Calculated properties

compound & space group & case & theory & remark & result \\
\hline
MnRh5Zn2 & I4/mmm & - & r2SCAN & - & largest spin magnetic moment in an atom-centered sphere 3.70 μB \\
C6F6 & P2_1/c, monoclinic & - & MVS & - & hole eff. mass (directional harmonic avg.) 4.944 m0 \\
Rb2TiWN4 & I-4, tetragonal & under biaxial strain of +2% in the (001) plane & LAK & - & hole eff. mass (directional harmonic avg.) 0.730 m0 \\
BaIn2As2 & R-3m & - & r2SCAN+rVV10 & metallic, and in good metals electrons carry most of the heat & bulk-to-shear modulus ratio 1.66; longitudinal acoustic velocity 3.95 km/s; shear-wave speed cs 2.28 km/s; average acoustic velocity 2.53 km/s; ΘD 243 K; theoretical minimum κL 0.49 W m⁻¹ K⁻¹ \\